Computed values

(1 1 1) thenardite-type Cd2SiO4 surface, Cd termination above O, from the bulk band edges
functional: r²SCAN
surface electron affinity: 3.45 eV

hexagonal PbO (P63mc, No. 186), 2D form, 1 layer thick
functional: r²SCAN+rVV10
surface electron affinity: 2.13 eV

(1 1 1) orthorhombic LiBa2Cu3O6 surface (Fmmm, No. 69), O termination above LiCu2O3, from the bulk band edges
functional: HSE06
surface electron affinity: 3.71 eV

Sr3BiN (Pm-3m), (100) surface, ending in half a plane of Sr2N over SrBi, from the bulk band edges
functional: r²SCAN+rVV10
surface electron affinity: 1.51 eV